Calculated properties

r²SCAN predicts that amorphous SiO2/HfO2 with an oxide layer of 75% W and 25% Th (remark: a learned potential made the glass) has a threshold voltage shift of -0.375 V, a Δt (thickness added to the stack) of 4.10 Å and a ΔE per cation vs. crystalline oxide of 0.203 eV. r²SCAN predicts that the a-SiO₂/a-HfO₂ interface with Ga–Ac oxide interlayer (cation ratio 75:25) (remark: a learned potential made the glass) has a threshold voltage shift of -0.104 V, a Δt (thickness added to the stack) of 2.38 Å and a ΔE per cation vs. crystalline oxide of -0.037 eV.